First-principles data

crystal & symmetry & theory & ΔE$_f$ [eV/atom] \\
\hline
Fe$_3$P$_4$Pd & Pm & DFT-r2SCAN & -0.36 \\